First-principles data

Formula; Space group; Theory; Result
Au2BaMg; Pnma, #62; r2SCAN meta-GGA; "free-carrier plasma frequency 3.29 eV; root mean square (RMS) electron velocity on the Fermi surface 4.73 ×10⁵ m/s; ρ_0λ product 24.1 ×10⁻¹⁶ Ω m²; smallest principal plasma frequency 3.12 eV; ħω_p (max) 3.49 eV; product of resistivity and electron mean free path along the most favourable axis 21.6 ×10⁻¹⁶ Ω m²"
Mg6NiO8; Fm-3m, #225; r2SCAN+U; K_0 155 GPa
BeCs2S4Si; Fddd, #70; r2SCAN+rVV10; ΔE_f -1.34 eV per atom
As2AuGd; Pnma, #62; r2SCAN meta-GGA; K_0 78 GPa